Q: What does r2SCAN+rVV10 give for orthorhombic rubidium tetrathiophosphate (#62)?
A: The one-dimensional rms displacement of Rb atoms at 298 K is 0.173 Å, the one-dimensional rms displacement of P atoms at 298 K is 0.124 Å and the one-dimensional rms displacement of S atoms at 298 K is 0.151 Å.

Task: estimate the r2SCAN result for niobium tin carbide MAX phase.
Answer: one-dimensional rms displacement of Nb atoms at 298 K 0.061 Å, one-dimensional rms displacement of Sn atoms at 298 K 0.074 Å and one-dimensional rms displacement of C atoms at 298 K 0.070 Å